Calculations on P21/c HfO2(10-1) on Pnma Zr3N4(100) with r2SCAN+rVV10 with HSE06 band edges yield a valence band lineup (HfO2 measured from Zr3N4) of -2.39 eV and a conduction band lineup (HfO2 measured from Zr3N4) of 1.32 eV.

Calculations on Ga2 Si1 Sr2 [C2/m] with r²SCAN yield a second-order elastic constant C11 of 78.5 GPa, a second-order elastic constant C12 of 22.8 GPa, a second-order elastic constant C13 of 27.2 GPa, a second-order elastic constant C22 of 97.3 GPa, a second-order elastic constant C23 of 28.2 GPa and a second-order elastic constant C33 of 78.4 GPa.

With perturbation theory (r2SCAN), we obtain for Ge1 K2 Se4 [P21/c] a high-frequency dielectric constant ε_∞ used in the AMSET calculation of 4.7.

Calculations on C10H24GaN3 [P-1] with r2SCAN+rVV10 yield an energy above the hull (EAH) of 160 meV atom⁻¹, an E_coh per atom of 4.07 eV per atom and a mass density of 1.41 g/cm3.

With r2SCAN+rVV10, we obtain for amorphous Ta-Zr-Al-Si-O (cation ratio Ta:Zr:Al:Si = 71:18:6:5) (remark: a learned potential made the glass; this method failed its lab check; its conductivities tend to be low) a thermal conductivity (Allen-Feldman, 300 K) of 0.708 W/m-K and a thermal diffusivity coefficient at 300 K of 0.320 mm²/s.

With HSE06+D3(BJ), we obtain for TiS2 [R3m] (on the lattice of TiSe2) a calculated band gap E_g of 0.64 eV. Experiment gives unstrained TiS2 (1T, P-3m1) a band gap of 0.17 eV.

Calculations on At1 Eu1 F5 Pb2 [P4/nmm] with r²SCAN yield a plasma energy of 0.65 eV, an rms electron group velocity at E_F of 1.66 ×10⁵ m/s, a λ × ρ_0 of 442 ×10⁻¹⁶ Ω m², an ω_p,min of 0.62 eV, a Drude plasma energy (maximum over directions) of 0.66 eV and a ρ × λ (best axis) of 426 ×10⁻¹⁶ Ω m².

With HSE06, we obtain for a Sn-on-Ba antisite in Ba2 O6 Sn1 Ti1 [Fm-3m] an ε(+2/0) − E_v of 1.58 eV and an E_c − ε(+2/0) of 2.90 eV.

With PBEsol, we obtain for Cu5 In2 Ir5 [P2/c] (2 + 2 superlattice) a mean density of states in a window of roughly ±0.4 eV centred on E_F of 0.798 states/eV per atom.

With r2SCAN+rVV10, we obtain for K3Ta2BS11 [Cc] an E_coh (SOC) of 4.46 eV per atom.

Calculations on a defect pair of Hf-site Zr and Hf-site Si in monoclinic hafnium oxide [P21/c] with HSE06 yield a complex binding energy for Fermi level at the host's own trapped hole's level (energy cost of separating the pair) of 0.03 eV, a complex binding energy for Fermi energy at mid-gap (energy cost of separating the pair) of 0.02 eV and a complex binding energy for neutral defects (energy cost of separating the pair) of 0.02 eV.

Calculations on CsCe2Br7 [Pnma] with r2SCAN+U yield a rigidity modulus of 5.5 GPa, an E of 14.6 GPa, a Poisson's ratio of 0.32, a mass density of 4.31 g/cm3, a bulk modulus of 10.5 GPa and a universal anisotropy index A^U of 4.6.

With r2SCAN with HSE06 band edges, we obtain for the crystalline W3Zn–a-HfSiO4 interface, interfacial oxygen 2 nm⁻² (remark: a learned potential made the glass; doubtful) a Schottky barrier to the valence band of 4.192 eV.

With r2SCAN+rVV10, we obtain for C8H15Cl3N2O4 [P21] a DOS effective mass m_d* of the conduction band of 11 mₑ, an effective density of states for electrons at T = 300 K of 9.1e+20 per cm³, an energy distance from the lowest conduction band to the next of 0.00 eV, an effective hole mass of 12 mₑ, a hole density-of-states effective mass of 14 mₑ and an effective density of states in the valence band at 300 K of 1.4e+21 per cm³.

With PBEsol, we obtain for MgYZn2Al [I-4m2] a lowest Γ-point phonon frequency excluding acoustic modes (imaginary reported as negative) of 108.5 cm⁻¹.

With r²SCAN, we obtain for Au1 La1 Pd1 Sr1 [Amm2] a real part of the dielectric function at 633 nm of 0.37 and an optical dielectric constant (imaginary part, 633 nm) of 12.

Calculations on a 2D sheet of Bi1 Ge1 Te3 [P-31m] (3 layers) with PET-MAD-S 1.6+D3(BJ) (machine-learned potential) yield a cleavage energy E_cl of 0.31 J m-2.

With r²SCAN, we obtain for Na3 S6 Sc2 Ti1 [C2/m] an energy offset ΔE to the next same-spin valence band of 1.21 eV.

Calculations on C22H14N2 [P21/c] (at 3 GPa) with PET-MAD-S 1.6+D3(BJ) (machine-learned potential) yield a lowest Γ-point phonon frequency excluding acoustic modes (imaginary reported as negative) of 51.42 cm⁻¹.

Calculations on InGaCdO4 [R3m] with HSE03 yield a calculated band gap E_g of 1.99 eV.

Calculations on Ba3 O9 Ru2 [R-3c] with r²SCAN (remark: may be too low, without LO-TO splitting) yield a maximum phonon wavenumber of 762 cm⁻¹.

Calculations on a neutral Si vacancy (14-fold site) in Ti3TaGe2Si6 [C222] (24-atom cell) with PBEsol yield a mean density of states in a window of roughly ±0.4 eV centred on E_F of 0.454 states/eV per atom.

With r2SCAN with HSE06 band edges, we obtain for a Li interstitial in dicalcium germanide [Pnma] (in the growth that favours it most) a formation energy ΔE_f with the Fermi level at the center of the bandgap of 0.84 eV.

Calculations on ordered CsIn0.5Ga0.5H2 [Amm2] with r²SCAN yield a calculated band gap E_g of 1.09 eV.